Simulation summary

Within r2SCAN, Sn$_{2}$NbTi$_{5}$ (P$\bar{4}$m2) is found to have a plasma frequency of 2.68 eV, a root mean square (RMS) electron velocity on the Fermi surface of 2.32 ×10⁵ m/s, a ρ$_{0}$ × λ of 17.5 ×10⁻¹⁶ Ω m², a minimum plasma frequency of 2.66 eV, a largest principal plasma frequency of 2.71 eV and a ρλ product along the best axis of 17.1 ×10⁻¹⁶ Ω m².